We ran DFT-r2SCAN on orthorhombic TiMg5 (Pmma, no. 51) and found that its ΔE_hull is 60 meV/atom, its cohesive energy (E_coh) is 2.15 eV atom⁻¹, its total DOS at the Fermi energy is 0.36 per eV per atom, its γ_band is 5.16 mJ/(mol K²) and its density ρ is 2.20 g/cm^3.